Crystal & Symmetry & Case & experimental value & Theory & Calculated band gap [eV] \\
\hline
HgF·H$_{2}$O & Cmmm, no. 65 & - & - & DFT-HSE06 & 3.5 \\
AlGaNa$_{2}$Te$_{4}$ & I$\bar{4}$2m, no. 121 & - & - & DFT-HSE06 & 1.4 \\
cubic double perovskite lead scandium tantalate & - & - & - & DFT-HSE06 & 3.6 \\
tin tungstate (SnWO$_{4}$) & I4$_{1}$/a, no. 88 & - & SnWO4 (β, P213): band gap 2.7 eV (approximate) & DFT-r2SCAN & 2.5 \\
LuN$_{6}$ScW$_{2}$ & Cm, no. 8 & - & - & DFT-HSE06 & 2.5 \\
monoclinic potassium hexachlorostannate & - & +2.4% biaxial strain parallel to (010) & - & PBE+D3(BJ) & 2.9 \\
cesium dichlorobromide (CsBrCl$_{2}$) & R$\bar{3}$m, no. 166 & - & - & DD-r2SCANH with spin-orbit coupling & 4.9 \\
BaGe$_{3}$Pt & I4mm, no. 107 & - & - & DFT-r2SCAN & 0.0 \\
O$_{9}$Po$_{3}$Te & R$\bar{3}$, no. 148 & - & - & an optimally tuned hybrid with spin-orbit coupling & 3.9 \\
C$_{3}$Cl$_{6}$ & Cm, no. 8 & - & - & DFT-HSE06 & 5.1 \\
RaBaN2H2 & I41md & - & - & DFT-HSE06 & 2.3 \\
Ga$_{16}$HNi$_{2}$Sc$_{4}$ & I4mm, no. 107 & non-spin-polarized & - & DFT-r2SCAN & 0.0 \\